Simulation summary

| Compound | Space group | Method | Result |
|---|---|---|---|
| ZrMg2GeN4 | No. 10 | DFT-PBEsol | unit-cell volume 84.00 Å³; number of atoms in the cell 8 |
| SnO | No. 31 | PBE+D3(BJ) | cell volume 74.53 Å³; number of formula units Z 2; volume per atom 18.63 Å³ |
| matlockite-type BaFBr | P4/nmm | PW91 | unit-cell volume (6 atoms) 156.8 Å³ |
| InBe4Cd15S20 | No. 1 | r2SCANh | unit cell volume (80 atoms) 1817 Å³; volume per atom 22.71 Å³ |